- Ca3La12Ni5N15 in P2, double counting: fixed, bands: pbesol, kelvin: 600: PBEsol+DMFT at 600 K with a fixed double counting magnetic ions' share of the states at the poorer edge of the gap by DMFT, taken as 0 if there is no gap or a wide band sets it 0.00 %
- ZrTi2C2 in R-3m: PBEsol+DMFT at 600 K with a fixed double counting magnetic ions' share of the states at the poorer edge of the gap by DMFT, taken as 0 if there is no gap or a wide band sets it 0.00 %
- Ti2InC MAX phase: r²SCAN+DMFT at 600 K with a fixed double counting magnetic ions' share of the states at the poorer edge of the gap by DMFT, taken as 0 if there is no gap or a wide band sets it 0.00 %
- Ca2YFe6As6 in I4/mmm, no. 139, u: 6.6, j: 0.65, double counting: fixed, bands: pbesol, kelvin: 600: PBEsol+DMFT at 600 K with U = 6.6 eV, J = 0.65 eV and a fixed double counting magnetic ions' share of the states at the poorer edge of the gap by DMFT, taken as 0 if there is no gap or a wide band sets it 0.00 %
- CaCu5-type lanthanum pentanickel, double counting: fixed, kelvin: 600: PBEsol+DMFT at 600 K with a fixed double counting magnetic ions' share of the states at the poorer edge of the gap by DMFT, taken as 0 if there is no gap or a wide band sets it 0.00 %
- MnFe4Al3 in P4/mmm, no. 123: r²SCAN+DMFT at 600 K with a fixed double counting magnetic ions' share of the states at the poorer edge of the gap by DMFT, taken as 0 if there is no gap or a wide band sets it 0.00 %
- VFeP in Pnma, no. 62: PBEsol+DMFT at 600 K with a fixed double counting magnetic ions' share of the states at the poorer edge of the gap by DMFT, taken as 0 if there is no gap or a wide band sets it 0.00 %
- Mo(N3)3 in Pm-3m, no. 221, u: 3.5, j: 0.2, double counting: following, bands: r2scan, kelvin: 600: r²SCAN+DMFT at 600 K with U = 3.5 eV and J = 0.2 eV magnetic ions' share of the states at the poorer edge of the gap by DMFT, taken as 0 if there is no gap or a wide band sets it 0.00 %
- LiFe3Ni3SiP3 in P-6m2, no. 187: PBEsol+DMFT at 600 K with a fixed double counting magnetic ions' share of the states at the poorer edge of the gap by DMFT, taken as 0 if there is no gap or a wide band sets it 0.00 %
- TcFe2P in I-4, double counting: fixed, bands: pbesol, kelvin: 600: PBEsol+DMFT at 600 K with a fixed double counting magnetic ions' share of the states at the poorer edge of the gap by DMFT, taken as 0 if there is no gap or a wide band sets it 0.00 %
- Mn2C in Pnnm, no. 58, double counting: fixed, bands: r2scan, kelvin: 600: r²SCAN+DMFT at 600 K with a fixed double counting magnetic ions' share of the states at the poorer edge of the gap by DMFT, taken as 0 if there is no gap or a wide band sets it 0.00 %
- Ti2Si2O7 in C2/m, no. 12, double counting: following, bands: r2scan, kelvin: 600: r²SCAN+DMFT at 600 K magnetic ions' share of the states at the poorer edge of the gap by DMFT, taken as 0 if there is no gap or a wide band sets it 92 %
- ThCr2Si2-type KNi2Se2 in I4/mmm, no. 139, double counting: fixed, kelvin: 600: r²SCAN+DMFT at 600 K with a fixed double counting magnetic ions' share of the states at the poorer edge of the gap by DMFT, taken as 0 if there is no gap or a wide band sets it 0.00 %
- Ni7As in Fm-3m, no. 225: PBEsol+DMFT at 600 K with a fixed double counting magnetic ions' share of the states at the poorer edge of the gap by DMFT, taken as 0 if there is no gap or a wide band sets it 0.00 %